Simulation summary

Q: What does r²SCAN give for Ca$_3$Sc$_2$S$_5$ in No. 166?
A: The minimum principal-axis plasma energy ħω_p,min is 1.49 eV, the ω$_p$,mid/ω$_p$,max (principal values) is 1, the solar absorptance α$_s$ (flat surface) is 62 %, the plasmonic figure of merit −ε′/ε″ at 555 nm is 0.00 and the reflectance at 555 nm is 10 %.

Task: estimate the r²SCAN result for SrCaCuGa in Amm2.
Answer: mean Bader atomic volume of strontium 22.8 Å³, mean Bader atomic volume of calcium 17.8 Å³, mean Bader atomic volume of copper 32.5 Å³ and mean Bader atomic volume of gallium 37.0 Å³

Q: What does GGA-PBEsol give for RbLiHgTe$_2$ in No. 119?
A: The bulk modulus B$_0$ is 21 GPa.

Q: What does HSE give for KCe(SO4)2·H2O in P21/c?
A: The calculated smallest valence-to-conduction band separation at the same k-point is 4.79 eV.

Q: What does PET-OMat-S (machine-learned potential) give for MoCr$_3$Al$_2$C$_2$ in No. 156?
A: The lowest q = 0 optical phonon frequency ν$_{opt}$ (minus sign if imaginary) is 85.53 cm^-1.

Task: estimate the r2SCAN+SOC result for W2O5 in C2/c.
Answer: calculated E$_{gap}$ 0.00 eV

Q: What does HSE give for SrLa$_3$MgAlO$_8$ in No. 38?
A: The calculated smallest valence-to-conduction band separation at the same k-point is 4.34 eV, the calculated band gap in the presence of spin-orbit coupling is 4.19 eV, the density ρ is 6.21 g/cm³ and the energy relative to the most stable decomposition products is 19 meV per atom.

Q: What does r²SCAN give for Ni$_2$Cu$_8$Zn in No. 12?
A: The interband ε$_2$ at 0.5 eV is 29, the interband ε$_2$ at 0.75 eV is 13, the interband ε$_2$ at 1 eV is 16, the interband ε$_2$ at 1.25 eV is 18, the interband ε$_2$ at 1.5 eV is 19 and the interband ε$_2$ at 2 eV is 15.

Task: estimate the r2SCAN+rVV10 result for Y$_6$IrBr$_{10}$ in No. 2.
Answer: average volume per atom 30.9 Å3/atom

Task: estimate the GGA-PBEsol result for TaMoCo$_5$Rh in No. 123.
Answer: mean density of states in a window of roughly ±0.2 eV centred on E$_F$ 0.920 states/eV per atom, G$_H$ 156.9 GPa, Young's modulus (Voigt–Reuss–Hill average) 397.6 GPa, elastic stiffness coefficient c$_{11}$ 443.6 GPa, elastic stiffness coefficient c$_{12}$ 212.2 GPa and elastic stiffness coefficient c$_{13}$ 205.1 GPa

Task: estimate the r²SCAN result for SmPtAs in No. 194.
Answer: formation energy -1.41 eV atom⁻¹

Task: estimate the r²SCAN result for Ti$_6$Ga$_2$C in No. 123 (+2% [001] uniaxial strain).
Answer: lowest q = 0 optical phonon frequency ν$_{opt}$ (minus sign if imaginary) 136.1 cm^-1